DFT results

| Crystal | Space group | Method | Result |
|---|---|---|---|
| hexagonal ZrRhGa | P-62m, #189 | DFT (r2SCAN) | unit-cell volume (Z = 3) 151.8 Å³ |
| monoclinic TaVNb2O10 | Cm, #8 | DFT (r2SCAN) | volume of the conventional unit cell (Z = 2) 371.8 Å³ |
| Sc3TiZn4 | P4/mmm | MACE-MPA-0 (machine-learned potential) | volume of the unit cell (Z = 1) 141.9 Å³; volume per atom 17.74 Å³ |
| VRuPt2 | P4/mmm | SevenNet-l3i5 (machine-learned potential) | conventional cell volume (Z = 1) 57.90 Å³ |